DFT results

At the r2SCAN+U level, FeF3 in Pmma shows a shear modulus of 30 GPa and a Young's modulus of 75 GPa.
At the r2SCAN level, barium yttrium copper sulfide (BaYCuS$_3$) in No. 63 shows a shear modulus of 31 GPa and a Young's modulus of 79 GPa.
At the r2SCAN+U level, calcium manganese fluoride (CaMn$_{23}$F$_{48}$) in No. 1 shows a shear modulus of 25 GPa and a Young's modulus of 67 GPa.
At the r2SCAN+rVV10 level, C$_{10}$F$_{14}$NNa in No. 2 shows a shear modulus of 5.5 GPa, a Young's modulus of 14.7 GPa, a Poisson ratio of 0.35, a density of 2.41 g/cm³, a hydrostatic bulk modulus of 15.4 GPa and a universal anisotropy index of 3.3.
At the r2SCAN+rVV10 level, barium lanthanum sulfide (BaLa$_2$S$_4$) in No. 63 shows a shear modulus of 24.8 GPa, a Young's modulus of 65.2 GPa, a Poisson ratio of 0.31, a density of 4.43 g/cm³, a hydrostatic bulk modulus of 58.2 GPa and a universal anisotropy index of 0.50. Experimentally, BaLa2S4 (Th3P4 type, I-43d) has a density of 5.09 g/cm³ (X-ray density).
At the r2SCAN level, LaY2Si4 in Immm shows a shear modulus of 64.5 GPa, a Young's modulus of 157 GPa, a Poisson ratio of 0.22, a density of 4.71 g/cm³, a hydrostatic bulk modulus of 92.4 GPa and a universal anisotropy index of 0.42.
According to r2SCAN, zirconium oxide (Zr$_5$O$_2$) in No. 15 has a shear modulus of 78 GPa and a Young's modulus of 200 GPa.
At the r2SCAN level, Cl$_2$O$_7$Pr$_2$Ta$_2$ in No. 12 shows a shear modulus of 63.0 GPa, a Young's modulus of 164 GPa, a Poisson ratio of 0.30, a density of 7.08 g/cm³, a hydrostatic bulk modulus of 134 GPa and a universal anisotropy index of 0.81.